{"formula": "Nd2RuAl3", "sg": "#194", "xc": "r²SCAN+rVV10", "remark": "4f moments left out", "magnetic moment [μB/formula unit]": 0.00}
{"formula": "RbGa3F8", "sg": "P-1", "xc": "r²SCAN+rVV10", "magnetic moment [μB/formula unit]": 0.00}
{"formula": "CoC6N6H3", "sg": "#162", "xc": "r²SCAN+rVV10", "magnetic moment [μB/formula unit]": 0.00}
{"formula": "Mo2Co5Rh", "sg": "Amm2", "xc": "r²SCAN-L", "remark": "other calculations of this phase find no net moment", "magnetic moment [μB/formula unit]": 2.25}
{"formula": "Tl2PuTa3O12", "sg": "R-3m", "xc": "r²SCAN+U", "magnetic moment [μB/formula unit]": 0.00}
{"formula": "Ho9Ti6TaO28", "sg": "Cm", "xc": "DFT-r2SCAN", "remark": "4f moments left out", "magnetic moment [μB/formula unit]": 0.00}
{"formula": "Cu3Te", "sg": "Pmmn", "xc": "DFT-r2SCAN", "magnetic moment [μB/formula unit]": 0.00}
{"formula": "NaLi2Ba4AgB4S12", "sg": "#7", "xc": "DFT-HSE06", "magnetic moment [μB/formula unit]": 0.00}
{"formula": "SmIr2Si2", "sg": "I4/mmm", "xc": "DFT-r2SCAN", "remark": "4f moments left out", "magnetic moment [μB/formula unit]": 0.00}
{"formula": "RbAcS2", "sg": "#166", "xc": "DFT-PBE", "magnetic moment [μB/formula unit]": 0.00}
{"formula": "BaAgCuF6", "sg": "C2", "xc": "r²SCAN+U", "magnetic moment [μB/formula unit]": 2.00}
{"formula": "LaMoN3", "sg": "#161", "xc": "DFT-r2SCAN", "magnetic moment [μB/formula unit]": 0.00}
{"formula": "V4FeGaC2", "sg": "P-6m2", "xc": "DFT-r2SCAN", "magnetic moment [μB/formula unit]": 1.40}
{"formula": "Sm2MnRhO6", "sg": "#14", "xc": "r²SCAN+U", "remark": "4f moments left out", "magnetic moment [μB/formula unit]": 0.00}
{"formula": "Ti3Zn", "sg": "#221", "xc": "DFT-r2SCAN", "magnetic moment [μB/formula unit]": 0.00}
{"formula": "V2AlFe5", "sg": "#21", "xc": "DFT-PBEsol", "remark": "doubtful; another spin order may be lower", "magnetic moment [μB/formula unit]": 6.83}
{"formula": "LaCuFeO4(O2)", "sg": "#1", "xc": "r²SCAN+U", "magnetic moment [μB/formula unit]": 0.00}
{"formula": "VFePd3Ni3", "sg": "#115", "xc": "DFT-PBEsol", "remark": "another spin order may be lower", "magnetic moment [μB/formula unit]": 5.27}
{"formula": "rutile VO2", "sg": "#136", "xc": "WC", "magnetic moment [μB/formula unit]": 1.00}
{"formula": "Ca16Pd3SnO24", "sg": "#10", "xc": "DFT-r2SCAN", "magnetic moment [μB/formula unit]": 0.00}
{"formula": "Cs4Cu4MgCoScF24", "sg": "#10", "xc": "r²SCAN+U", "remark": "the magnetic order is undecided", "magnetic moment [μB/formula unit]": 4.00}
{"formula": "V2Mn4Al3", "sg": "#164", "xc": "DFT-r2SCAN", "magnetic moment [μB/formula unit]": 0.00}
{"formula": "SiAs2", "sg": "#81", "xc": "r²SCAN+rVV10", "magnetic moment [μB/formula unit]": 0.00}
{"formula": "Mg3TiO4", "sg": "#139", "xc": "r²SCAN+U", "magnetic moment [μB/formula unit]": 0.00}